| compound | space group | case | functional | excited-electron lifetime at 2 eV from one-shot GW [fs] | inelastic mean free path of electrons at 2 eV from one-shot GW [nm] | inelastic lifetime τ of 2 eV holes in the G0W0 approximation [fs] | hot-hole inelastic mean free path λ_h at 2 eV from one-shot GW [nm] | inelastic mean free path of electrons at 5 eV from one-shot GW [nm] |
|---|---|---|---|---|---|---|---|---|
| ScTe | P63/mmc | start: r²SCAN | G₀W₀@r2SCAN | 1.6 | 0.4 | 12.6 | 5.6 | 0.5 |